DFT results

monoclinic Sr₄Ca₂SSe₃Te₂ in #12 by HSE06 → cell volume per atom 31.2 A^3/atom
PtO2 in P63mc, Pt vacancy by r2SCAN+rVV10 with HSE06 band edges (remark: further charges may be stable) → no-phonon line energy for hole trapping by the defect in charge state -2 2.41 eV, reorganization energy for hole capture by the q = -2 defect 0.13 eV, luminescence peak if a centre of charge -2 captures a hole radiatively 2.28 eV, PL FWHM (300 K, hole capture, initial charge -2) 0.19 eV
orthorhombic BaAg₂ZnIn in #44 by r²SCAN → ħω_p (intraband, unscreened) 4.88 eV, minimum unscreened plasma energy over polarizations 3.85 eV, lowest plasmon energy 9.11 eV, Q_LSP (−ε′/ε″) at 633 nm 1.1, opaque-surface solar absorptance α_sol 31 %, visible light transmittance of a 10 nm film 35 %
L10 manganese aluminum by r2SCAN with the RPA's correction → RPA-corrected mean E_vac for a set of vacancies 1.89 eV